Simulation summary

According to r2SCAN, monoclinic GaNi4V in C2/m, No. 12 has a ⟨ε2^inter⟩ (800–2500 nm) of 45.

At the r2SCAN+rVV10 level, C2H12FFeN6O8S2 in C2/c shows an average Fe Bader charge of 2.01 e, an average C Bader charge of 1.86 e, an average O Bader charge of -1.40 e, an average N Bader charge of -1.32 e, an average H Bader charge of 0.50 e and an average S Bader charge of 4.08 e.

At the HSE06 level, TlPbZrTaO6 in R3m shows a ΔHf of -2.4 eV/atom.

According to r2SCAN+D4, Sb22Te3 in R3 has a rigidity modulus of 25 GPa and a Young's modulus of 60 GPa.

According to r2SCAN+U, ZnMnSnF6 in P-31c has a mn* parallel to the (001) plane of 0.63 m₀ and an electron mass parallel to the c-axis of 0.56 m₀.

At the r2SCAN with HSE06 band edges level, antisite silicon on the magnesium sublattice in tetragonal MgCu2SiS4 in I-42m, No. 121 shows a (2+/+) level relative to the valence band maximum of 0.97 eV, a (2+/+) level's depth below the conduction band minimum of 2.01 eV, a (+/0) level relative to the valence band maximum of 1.16 eV, a (+/0) level's depth below the conduction band minimum of 1.81 eV, a (0/-) level relative to the valence band maximum of 2.34 eV and a (0/-) level's depth below the conduction band minimum of 0.64 eV.

According to r2SCAN+U, trigonal GaInMnF6 in P312, No. 149 has a compression modulus of 38 GPa.

At the r2SCAN level, tetragonal In4IrY5 in P4/mmm, No. 123 shows a single-crystal elastic constant C11 of 88.8 GPa, a single-crystal elastic constant C12 of 60.3 GPa, a single-crystal elastic constant C13 of 60.4 GPa, a single-crystal elastic constant C33 of 86.5 GPa, a single-crystal elastic constant C44 of 49.1 GPa and a single-crystal elastic constant C66 of 42.6 GPa.

According to r2SCAN+rVV10, a neutral Cu vacancy in Cu2MgSiTe4 in I-42m (Cu-rich) has a formation energy of 0.2 eV.

According to r2SCAN, orthorhombic Cr2CeB6 in Immm, No. 71 has a C_abs/V of a small sphere in water (400–700 nm) of 15 μm²/μm³ and a C_abs/V of a small sphere in water (700–1350 nm) of 4.9 μm²/μm³.

At the r2SCAN level, orthorhombic Ga4AuNiY2 in Amm2, No. 38 shows an interband contribution to ε2 at 0.5 eV of 27, an interband contribution to ε2 at 0.75 eV of 27, an interband contribution to ε2 at 1 eV of 21, an interband contribution to ε2 at 1.25 eV of 36, an interband contribution to ε2 at 1.5 eV of 32 and an interband contribution to ε2 at 2 eV of 22.

According to r2SCAN+rVV10, triclinic CsSeS in P-1, No. 2 has a hole mass along an axis tilted 15° from [110] of 1.2 m₀, a hole mass along an axis tilted 7° from [1−10] of 1.8 m₀ and a valence-band hole effective mass at an angle of 7° to c of 7.4 m₀.

At the r2SCAN level, the Mössbauer signal from 119Sn nuclei in rhombohedral Ti3Sn2VP6O24 in R3, No. 146 shows an average Mössbauer isomer shift (IS) referenced to CaSnO3 or SnO2 of 3.78 mm/s.

According to r2SCAN, orthorhombic SnPd6Ca5 in Immm, No. 71 has a C_abs/V of a small sphere in water (400–700 nm) of 35 μm²/μm³ and a C_abs/V of a small sphere in water (700–1350 nm) of 4.9 μm²/μm³.

According to r2SCAN, orthorhombic CrBON in Pmc2_1, No. 26 has a compression modulus of 188 GPa.

At the r2SCAN level, tetragonal Ir8Fe in I4/mmm, No. 139 shows an absolute value of the spin moment μS at the Fe site (SOC included) of 3.05 μB, an absolute value of the spin moment μS at the Ir site (SOC included) of 0.14 μB and a total spin magnetic moment with spin-orbit coupling of 1.73 μB per formula unit.

At the r2SCAN+rVV10 level, Ba2RhCu2 in R-3m shows a Ba 5d partial density of states at the Fermi level per eV per Ba atom of 0.94, a Rh 4d partial density of states at the Fermi level per eV per Rh atom of 0.50 and a Cu 3d partial density of states at the Fermi level per eV per Cu atom of 0.13.

At the r2SCAN level, tetragonal Cu4Sc2As5 in I4/mmm, No. 139 shows a Re εr at 633 nm wavelength of -3.0 and an imaginary permittivity ε″ at 633 nm of 17.

According to PBEsol, orthorhombic ZrScN2 in Cmmm, No. 65 has a magnetic moment of 0.0 μ_B/atom.

According to r2SCAN + spin-orbit coupling, KSrScCl6 in P-31c has a valence-band spin splitting of 0.00 meV, a k-linear spin-splitting coefficient of the valence band of 0.00 eV Å, a spin-splitting energy ΔE (CB) of 0.00 meV and a linear spin-splitting coefficient of the conduction band of 0.00 eV Å.

According to MACE-MPA-0 (machine-learned potential), tetragonal CdLi2Br4 in P-42m, No. 111 has a GH of 5.38 GPa, an isotropic Young's modulus in the Voigt–Reuss–Hill (VRH) scheme of 14.04 GPa, an elastic stiffness coefficient c11 of 14.69 GPa, an elastic stiffness coefficient c12 of 8.70 GPa, an elastic stiffness coefficient c13 of 11.34 GPa and an elastic stiffness coefficient c33 of 17.89 GPa.

According to r2SCAN+U, the (10-10) surface of KFe2Ge3O8(OH)3 in P63/m has a valence band maximum below the vacuum level of 6.1 eV.

According to r2SCAN+U, monoclinic Fe2ZnLaO6 in Pm, No. 6 has a ΔHf of -2.1 eV/atom.

According to LDA, monoclinic ScTeBr in C2/m, No. 12 has a wavenumber of the lowest-lying optical phonon at the Brillouin zone centre (negative if imaginary) of 31.42 1/cm.